{"compound": "ordered In0.1875Ga0.8125", "space_group": "Pmm2", "method": "r2SCAN meta-GGA", "ω_p [eV]": 7.39, "√⟨v_F²⟩ [×10⁵ m/s]": 10.5, "ρλ [×10⁻¹⁶ Ω m²]": 10.1, "minimum plasma frequency [eV]": 6.87, "max. plasma freq. [eV]": 7.92, "ρλ along the most favorable axis [×10⁻¹⁶ Ω m²]": 8.81}
{"compound": "intermetallic Ag5Zn6Al", "space_group": "Immm", "method": "r2SCAN meta-GGA", "ω_p [eV]": 7.89, "√⟨v_F²⟩ [×10⁵ m/s]": 12.6, "ρλ [×10⁻¹⁶ Ω m²]": 10.4, "minimum plasma frequency [eV]": 7.34, "max. plasma freq. [eV]": 8.24, "ρλ along the most favorable axis [×10⁻¹⁶ Ω m²]": 9.76}
{"compound": "intermetallic In3Ga8", "space_group": "Immm", "method": "r2SCAN meta-GGA", "ω_p [eV]": 6.71, "√⟨v_F²⟩ [×10⁵ m/s]": 10.1, "ρλ [×10⁻¹⁶ Ω m²]": 11.5, "minimum plasma frequency [eV]": 5.51, "max. plasma freq. [eV]": 7.28, "ρλ along the most favorable axis [×10⁻¹⁶ Ω m²]": 10.0}
{"compound": "ZrRhPd", "space_group": "Cmmm", "method": "r2SCAN meta-GGA", "ω_p [eV]": 3.83, "√⟨v_F²⟩ [×10⁵ m/s]": 5.98, "ρλ [×10⁻¹⁶ Ω m²]": 21.1, "minimum plasma frequency [eV]": 3.34, "max. plasma freq. [eV]": 4.07, "ρλ along the most favorable axis [×10⁻¹⁶ Ω m²]": 18.3}
{"compound": "La2Au3Ga", "space_group": "Imm2", "method": "r2SCAN meta-GGA", "ω_p [eV]": 3.61, "√⟨v_F²⟩ [×10⁵ m/s]": 4.24, "ρλ [×10⁻¹⁶ Ω m²]": 16.7, "minimum plasma frequency [eV]": 3.44, "max. plasma freq. [eV]": 3.89, "ρλ along the most favorable axis [×10⁻¹⁶ Ω m²]": 14.5}
{"compound": "intermetallic CaMg5Sn2", "space_group": "Immm", "method": "r2SCAN meta-GGA", "ω_p [eV]": 2.93, "√⟨v_F²⟩ [×10⁵ m/s]": 5.05, "ρλ [×10⁻¹⁶ Ω m²]": 31.1, "minimum plasma frequency [eV]": 2.58, "max. plasma freq. [eV]": 3.26, "ρλ along the most favorable axis [×10⁻¹⁶ Ω m²]": 25.5}
{"compound": "SrY2Ag2Al7", "space_group": "R-3m", "method": "r2SCAN meta-GGA", "ω_p [eV]": 3.93, "√⟨v_F²⟩ [×10⁵ m/s]": 5.32, "ρλ [×10⁻¹⁶ Ω m²]": 18.4, "minimum plasma frequency [eV]": 3.37, "max. plasma freq. [eV]": 4.18, "ρλ along the most favorable axis [×10⁻¹⁶ Ω m²]": 15.6}
{"compound": "intermetallic Tb11Ni4In9", "space_group": "Cmmm", "method": "r2SCAN meta-GGA", "ω_p [eV]": 2.52, "√⟨v_F²⟩ [×10⁵ m/s]": 3.42, "ρλ [×10⁻¹⁶ Ω m²]": 29.1, "minimum plasma frequency [eV]": 1.70, "max. plasma freq. [eV]": 3.54, "ρλ along the most favorable axis [×10⁻¹⁶ Ω m²]": 15.4}
{"compound": "intermetallic BaCa2Mg", "space_group": "I4/mmm", "method": "r2SCAN meta-GGA", "ω_p [eV]": 2.26, "√⟨v_F²⟩ [×10⁵ m/s]": 2.65, "ρλ [×10⁻¹⁶ Ω m²]": 28.2, "minimum plasma frequency [eV]": 2.17, "max. plasma freq. [eV]": 2.42, "ρλ along the most favorable axis [×10⁻¹⁶ Ω m²]": 27.2}
{"compound": "intermetallic LaIrAl", "space_group": "Pbcm", "method": "r2SCAN meta-GGA", "ω_p [eV]": 3.23, "√⟨v_F²⟩ [×10⁵ m/s]": 4.37, "ρλ [×10⁻¹⁶ Ω m²]": 22.4, "minimum plasma frequency [eV]": 1.70, "max. plasma freq. [eV]": 3.97, "ρλ along the most favorable axis [×10⁻¹⁶ Ω m²]": 15.1}
{"compound": "ordered ZrGa0.5Al1.5", "space_group": "R-3m", "method": "r2SCAN meta-GGA", "ω_p [eV]": 1.83, "√⟨v_F²⟩ [×10⁵ m/s]": 3.50, "ρλ [×10⁻¹⁶ Ω m²]": 56.7}
{"compound": "intermetallic Sc3NiZn8", "space_group": "R3m", "method": "r2SCAN meta-GGA", "ω_p [eV]": 3.23, "√⟨v_F²⟩ [×10⁵ m/s]": 3.52, "ρλ [×10⁻¹⁶ Ω m²]": 17.8, "minimum plasma frequency [eV]": 3.05, "max. plasma freq. [eV]": 3.32, "ρλ along the most favorable axis [×10⁻¹⁶ Ω m²]": 17.1}
{"compound": "intermetallic V3Ni4Pt4", "space_group": "Immm", "method": "r2SCAN meta-GGA", "ω_p [eV]": 4.22, "√⟨v_F²⟩ [×10⁵ m/s]": 2.93, "ρλ [×10⁻¹⁶ Ω m²]": 9.07, "minimum plasma frequency [eV]": 1.85, "max. plasma freq. [eV]": 5.86, "ρλ along the most favorable axis [×10⁻¹⁶ Ω m²]": 4.74}
{"compound": "AgSe", "space_group": "C2/c", "method": "r2SCAN meta-GGA", "ω_p [eV]": 4.54, "√⟨v_F²⟩ [×10⁵ m/s]": 7.24, "ρλ [×10⁻¹⁶ Ω m²]": 18.1, "minimum plasma frequency [eV]": 2.49, "max. plasma freq. [eV]": 6.91, "ρλ along the most favorable axis [×10⁻¹⁶ Ω m²]": 8.21}
{"compound": "intermetallic ScZnGa2", "space_group": "Cmcm", "method": "r2SCAN meta-GGA", "ω_p [eV]": 4.40, "√⟨v_F²⟩ [×10⁵ m/s]": 5.59, "ρλ [×10⁻¹⁶ Ω m²]": 15.3, "minimum plasma frequency [eV]": 4.10, "max. plasma freq. [eV]": 4.92, "ρλ along the most favorable axis [×10⁻¹⁶ Ω m²]": 13.7}
{"compound": "intermetallic Hf5TaFe6", "space_group": "Cmmm", "method": "r2SCAN meta-GGA", "ω_p [eV]": 3.82, "√⟨v_F²⟩ [×10⁵ m/s]": 4.98, "ρλ [×10⁻¹⁶ Ω m²]": 17.3, "minimum plasma frequency [eV]": 3.10, "max. plasma freq. [eV]": 4.19, "ρλ along the most favorable axis [×10⁻¹⁶ Ω m²]": 14.3}
{"compound": "intermetallic Sc2RhAl", "space_group": "P4/mmm", "method": "r2SCAN meta-GGA", "ω_p [eV]": 4.32, "√⟨v_F²⟩ [×10⁵ m/s]": 4.89, "ρλ [×10⁻¹⁶ Ω m²]": 13.6, "minimum plasma frequency [eV]": 4.08, "max. plasma freq. [eV]": 4.76, "ρλ along the most favorable axis [×10⁻¹⁶ Ω m²]": 12.4}
{"compound": "intermetallic SmPd2Ga2", "space_group": "I4/mmm", "method": "r2SCAN meta-GGA", "ω_p [eV]": 5.43, "√⟨v_F²⟩ [×10⁵ m/s]": 5.71, "ρλ [×10⁻¹⁶ Ω m²]": 10.1, "minimum plasma frequency [eV]": 5.34, "max. plasma freq. [eV]": 5.61, "ρλ along the most favorable axis [×10⁻¹⁶ Ω m²]": 9.40}
{"compound": "intermetallic Ba3Mg4In2", "space_group": "C2/m", "method": "r2SCAN meta-GGA", "ω_p [eV]": 2.43, "√⟨v_F²⟩ [×10⁵ m/s]": 3.15, "ρλ [×10⁻¹⁶ Ω m²]": 29.6, "minimum plasma frequency [eV]": 2.35, "max. plasma freq. [eV]": 2.50, "ρλ along the most favorable axis [×10⁻¹⁶ Ω m²]": 28.0}
{"compound": "SrZn5", "space_group": "P6/mmm", "method": "r2SCAN meta-GGA", "ω_p [eV]": 5.75, "√⟨v_F²⟩ [×10⁵ m/s]": 8.34, "ρλ [×10⁻¹⁶ Ω m²]": 13.3, "minimum plasma frequency [eV]": 5.36, "max. plasma freq. [eV]": 6.47, "ρλ along the most favorable axis [×10⁻¹⁶ Ω m²]": 11.4}
{"compound": "Sc3PSe2", "space_group": "Immm", "method": "r2SCAN meta-GGA", "ω_p [eV]": 4.32, "√⟨v_F²⟩ [×10⁵ m/s]": 5.74, "ρλ [×10⁻¹⁶ Ω m²]": 15.8, "minimum plasma frequency [eV]": 2.90, "max. plasma freq. [eV]": 5.25, "ρλ along the most favorable axis [×10⁻¹⁶ Ω m²]": 11.5}
{"compound": "ordered Ba0.5Sr0.25Ca0.25", "space_group": "P2/m", "method": "r2SCAN meta-GGA", "ω_p [eV]": 1.84, "√⟨v_F²⟩ [×10⁵ m/s]": 2.64, "ρλ [×10⁻¹⁶ Ω m²]": 42.2, "minimum plasma frequency [eV]": 1.55, "max. plasma freq. [eV]": 2.20, "ρλ along the most favorable axis [×10⁻¹⁶ Ω m²]": 31.1}
{"compound": "Co3Ni2", "space_group": "R-3m", "method": "r2SCAN meta-GGA", "ω_p [eV]": 7.08, "√⟨v_F²⟩ [×10⁵ m/s]": 4.80, "ρλ [×10⁻¹⁶ Ω m²]": 6.22, "minimum plasma frequency [eV]": 6.24, "max. plasma freq. [eV]": 7.46, "ρλ along the most favorable axis [×10⁻¹⁶ Ω m²]": 5.20}
{"compound": "intermetallic PdAu2Zn6", "space_group": "C2/m", "method": "r2SCAN meta-GGA", "ω_p [eV]": 6.84, "√⟨v_F²⟩ [×10⁵ m/s]": 11.6, "ρλ [×10⁻¹⁶ Ω m²]": 12.6, "minimum plasma frequency [eV]": 5.76, "max. plasma freq. [eV]": 7.53, "ρλ along the most favorable axis [×10⁻¹⁶ Ω m²]": 10.5}
{"compound": "intermetallic LaY3Ga2", "space_group": "Pmc2_1", "method": "r2SCAN meta-GGA", "ω_p [eV]": 1.50, "√⟨v_F²⟩ [×10⁵ m/s]": 2.01, "ρλ [×10⁻¹⁶ Ω m²]": 48.7, "minimum plasma frequency [eV]": 1.29, "max. plasma freq. [eV]": 1.77, "ρλ along the most favorable axis [×10⁻¹⁶ Ω m²]": 37.0}
{"compound": "SrNp2F11 (strontium neptunium fluoride)", "space_group": "Ibam", "method": "r2SCAN+U", "ω_p [eV]": 0.43, "√⟨v_F²⟩ [×10⁵ m/s]": 0.59, "ρλ [×10⁻¹⁶ Ω m²]": 169, "minimum plasma frequency [eV]": 0.09, "max. plasma freq. [eV]": 0.71, "ρλ along the most favorable axis [×10⁻¹⁶ Ω m²]": 63.8}
{"compound": "intermetallic Ag8Sn3", "space_group": "C2/m", "method": "r2SCAN meta-GGA", "ω_p [eV]": 6.00, "√⟨v_F²⟩ [×10⁵ m/s]": 9.24, "ρλ [×10⁻¹⁶ Ω m²]": 13.5, "minimum plasma frequency [eV]": 4.80, "max. plasma freq. [eV]": 6.71, "ρλ along the most favorable axis [×10⁻¹⁶ Ω m²]": 10.9}
{"compound": "intermetallic MgZrCoPt", "space_group": "F-43m", "method": "r2SCAN meta-GGA", "ω_p [eV]": 3.78, "√⟨v_F²⟩ [×10⁵ m/s]": 5.08, "ρλ [×10⁻¹⁶ Ω m²]": 18.3}
{"compound": "intermetallic Co3Ir", "space_group": "Imm2", "method": "r2SCAN meta-GGA", "ω_p [eV]": 5.15, "√⟨v_F²⟩ [×10⁵ m/s]": 3.66, "ρλ [×10⁻¹⁶ Ω m²]": 7.64, "minimum plasma frequency [eV]": 4.64, "max. plasma freq. [eV]": 5.71, "ρλ along the most favorable axis [×10⁻¹⁶ Ω m²]": 6.75}
{"compound": "RuRh5Pt6", "space_group": "Immm", "method": "r2SCAN meta-GGA", "ω_p [eV]": 4.59, "√⟨v_F²⟩ [×10⁵ m/s]": 2.88, "ρλ [×10⁻¹⁶ Ω m²]": 7.44, "minimum plasma frequency [eV]": 4.50, "max. plasma freq. [eV]": 4.66, "ρλ along the most favorable axis [×10⁻¹⁶ Ω m²]": 7.11}
{"compound": "LaSnSe", "space_group": "I4/mmm", "method": "r2SCAN+rVV10", "ω_p [eV]": 4.71, "√⟨v_F²⟩ [×10⁵ m/s]": 7.23, "ρλ [×10⁻¹⁶ Ω m²]": 19.9, "minimum plasma frequency [eV]": 1.29, "max. plasma freq. [eV]": 5.70, "ρλ along the most favorable axis [×10⁻¹⁶ Ω m²]": 14.0}
{"compound": "BiRh3O6 (bismuth rhodium oxide)", "space_group": "Cmmm", "method": "r2SCAN meta-GGA", "ω_p [eV]": 2.58, "√⟨v_F²⟩ [×10⁵ m/s]": 2.67, "ρλ [×10⁻¹⁶ Ω m²]": 21.6, "minimum plasma frequency [eV]": 1.72, "max. plasma freq. [eV]": 3.03, "ρλ along the most favorable axis [×10⁻¹⁶ Ω m²]": 14.7}